With r2SCAN+rVV10, we obtain for the D03 Fe3Si(111)/trigonal SrMg2Sb2(0001) interface (remark: this method failed a lab check: work of separation) an ideal work of separation of 2.05 J m⁻². Calculations on Y3RhC4 in Immm, #71 with r²SCAN yield a volume-normalised absorption cross-section of a small spherical particle in water over 400–700 nm of 14 μm²/μm³ and a volume-normalised absorption cross-section of a small spherical particle in water over 700–1350 nm of 8.1 μm²/μm³. With r2SCAN with HSE06 band edges, we obtain for In vacancy in BaCu3InS4 in Ama2 a number of unpaired electrons in the -2 charge state of 1 and a number of unpaired electrons in the -3 charge state of 0.00. Calculations on ThSi2-type yttrium disilicide (uniaxial [100] strain of +3%) with PET-OMat-S (machine-learned potential) (remark: without LO-TO splitting) yield a highest optical phonon frequency at Γ of 396 cm⁻¹.